Computed values

| compound | space group | theory | result |
|---|---|---|---|
| LiCeZrS4 | Imma, orthorhombic | HSE | calculated direct gap E_g^dir 1.75 eV |
| Cs4SnSe4 | P-43m | HSE | calculated direct gap E_g^dir 2.72 eV; calculated fundamental gap including spin–orbit effects 2.64 eV |